First-principles data

CrAu4Zn3 (R-3m)
functional: DFT-r2SCAN
total magnetic moment per atom: 0.00 μ_B/atom

germanium, Na_i, under the most favorable growth conditions for the defect
functional: r2SCAN with HSE06 band edges
formation energy E_f of the defect with charge +1 for a Fermi level at the top of the valence band: 1.10 eV
formation energy E_f of the defect with charge 0 for a Fermi level at the top of the valence band: 1.86 eV

δ-titanium hydride (Fm-3m, #225), uniaxial strain ∥ [110]: +2%, transverse dimensions constant
functional: DFT-PBEsol
lowest zone-center optical phonon frequency (negative if imaginary): 1097 cm^-1

orthorhombic copper zinc silicon sulfide (Pmn21, #31)
functional: r2SCAN + SOC
intrinsic Seebeck coefficient at 900 K: -707 μV/K

YCoIrSi2 (I-4m2)
functional: DFT-r2SCAN
450 nm reflectance: 45 %
550 nm reflectance: 41 %
633 nm reflectance: 54 %
650 nm reflectance: 55 %

monoclinic CuGdS2 (P21/c, #14)
functional: DFT-r2SCAN
shear modulus G: 44.4 GPa
elastic modulus: 113 GPa
Poisson's ratio: 0.28
crystallographic density Dx: 6.24 g/cm3
bulk modulus: 83.7 GPa
universal anisotropy index A^U: 0.28

Al (110) (Fm-3m) deposited on GdGaO3 (001) (Pnma)
functional: r2SCAN+rVV10 with HSE06 band edges
remark: this method failed a lab check: a barrier's change between two metals on one substrate; 4f levels left out
Schottky barrier height for electrons: 2.26 eV
Schottky barrier height for holes: 3.56 eV

monoclinic Er2LaNa3Te6 (C2/m, #12)
functional: r2SCAN+rVV10
Vzz(La): 1.55 ×10²¹ V/m²
ηQ(La): 0.17
La NQCC (absolute value): 7.73 MHz
max. NQR freq. (La): 1.65 MHz